According to hybrid DFT (HSE06), Ag2TiSTe2 (Cmc21, #36) (remark: doubtful: a reported test of magnetic order or of stability may not show what is said of it) has a unit cell volume of 579.7 Å³, a number of atoms in the cell of 24 and a volume per atom of 24.16 Å³.
According to SCAN, LiB3C3N2 (Pnma, #62) has a unit cell volume of 326.9 Å³ and a number of formula units Z of 4.
According to DFT (PBEsol), RuPd3Si4 (Pm, #6) has a unit cell volume (8 atoms) of 112.9 Å³.
According to DFT (PBEsol), NbWRu2Rh2 (Imm2, #44) has a unit cell volume of 178.2 Å³ and a number of formula units Z of 2.
At the HSEsol level, RbKPdI6 (F-43m, #216) shows a unit cell volume of 1368 Å³ and a number of atoms in the cell of 36.
At the OFR2 level, L12 ZnPt3 (Pm-3m, #221) shows a unit cell volume (Z = 1) of 58.50 Å³ and a volume per atom of 14.62 Å³.
According to DFT (r2SCAN), NbSi (Pm-3m, #221) has a unit cell volume of 31.10 Å³, a number of atoms in the cell of 2 and a volume per atom of 15.55 Å³.
At the DFT (PBEsol) level, alpha-germanium shows a unit cell volume (8 atoms) of 184.3 Å³.
At the r²SCAN+rVV10 level, ThPtAlGe2 (I4mm, #107) shows a unit cell volume of 194.1 Å³ and a number of atoms in the cell of 10.
At the AM05 level, delafossite copper indium oxide (R-3m, #166) shows a unit cell volume (hexagonal axes) of 167.4 Å³ and a number of atoms in the cell of 12.
At the DFT (r2SCAN) level, HfNiAs (Pnma, #62) shows a unit cell volume (12 atoms) of 179.3 Å³.
At the DFT (r2SCAN) level, ZrVCSi (R3m) shows a unit cell volume (hexagonal axes) of 166.8 Å³, a number of atoms in the cell of 12 and a volume per atom of 13.90 Å³.
At the DFT (PBE) level, TiV2NbO8 (Cmm2, #35) shows a unit cell volume of 257.6 Å³ and a number of formula units Z of 2.
According to PET-MAD-S 1.6 (machine-learned potential), ordered Ti0.5Zr1.5Cu (P4mm, #99) has a unit cell volume of 109.4 Å³, a number of atoms in the cell of 6 and a volume per atom of 18.23 Å³.
At the DFT (PBEsol) level, NbIr3 (Pm-3m) shows a unit cell volume (4 atoms) of 58.52 Å³.
According to MACE-MPA-0+D3(BJ) (machine-learned potential), CsRbK2S2 (P4mm) has a unit cell volume of 203.8 Å³ and a number of formula units Z of 1.
At the r²SCAN+D3(BJ) level, dehydroxylated pyrophyllite (Al2Si4O11) shows a unit cell volume (17 atoms) of 217.5 Å³.
At the MACE-MPA-0 (machine-learned potential) level, LaAuAg (I4mm, #107) shows a unit cell volume of 146.7 Å³ and a number of formula units Z of 2.
According to DFT (r2SCAN), CaCuSb2 (P4/nmm, #129) has a unit cell volume of 192.6 Å³ and a number of atoms in the cell of 8.
According to Stillinger-Weber (force field), HgZn2S2Te (Imm2, #44) has a unit cell volume (Z = 2) of 289.8 Å³.
According to DFT (r2SCAN), ScInOSe2 (P4/nmm, #129) has a unit cell volume (10 atoms) of 206.6 Å³.
According to PBEsol+D3(BJ), CdHg2S2Se (R3m, #160) has a unit cell volume (hexagonal axes, 18 atoms) of 458.3 Å³.
According to PET-OMat-S (machine-learned potential), Pb3Ge5 (Amm2) (remark: doubtful: it relaxed to a cell whose proportions differ from the given one's by over 8%) has a unit cell volume (Z = 2) of 493.7 Å³ and a volume per atom of 30.86 Å³.
According to LAK, WC-type molybdenum monophosphide has a unit cell volume of 29.52 Å³, a number of formula units Z of 1 and a volume per atom of 14.76 Å³.